First-principles data

According to r²SCAN, SrZn5 (Pnma) has a unit-cell volume (24 atoms) of 449.3 Å³.
At the GGA-PBEsol level, C2N2Nb3Zr (P4/mmm) shows a unit cell volume (8 atoms) of 88.68 Å³ and a volume per atom of 11.09 Å³.
According to PET-OMat-S (machine-learned potential), Ge3RuSr (P6_3/mmc) has a volume of the conventional unit cell of 198.6 Å³ and a number of formula units Z of 2.
At the LDA level, C2Cd2Co3Ni3 (Pmmm) shows a unit cell volume (10 atoms) of 106.3 Å³.
According to r²SCAN, NaSbO2 (sodium antimonite) (C2/c) has a unit cell volume (Z = 4) of 247.5 Å³ and a volume per atom of 15.47 Å³.
At the GGA-PBEsol level, AsGa2In2P2Sb (Pm) shows a cell volume V of 202.7 Å³ and a number of formula units Z of 1.
According to PBEsol+D3(BJ), Hg3S3TeZn (Pm) has a volume of the conventional unit cell of 205.8 Å³, a number of formula units Z of 1 and a volume per atom of 25.72 Å³.
At the r2SCAN+D3(BJ) level, rock-salt potassium chloride shows a unit cell volume of 239.3 Å³ and a number of atoms in the cell of 8.
According to PBE+U, CoLa2O6Tl (P2_1/c) has a unit cell volume of 280.2 Å³, a number of formula units Z of 2 and a volume per atom of 14.01 Å³.
At the MACE-MPA-0+D3(BJ) (machine-learned potential) level, InGa5As6 (P3m1) shows a conventional cell volume (12 atoms) of 286.5 Å³ and a volume per atom of 23.88 Å³.
At the PET-OMat-S (machine-learned potential) level, NiPb2 (Pnnm) shows a cell volume of 144.8 Å³ and a number of atoms in the cell of 6.
At the optB88-vdW level, AlPS3Se (P1) shows a unit-cell volume (6 atoms) of 140.0 Å³.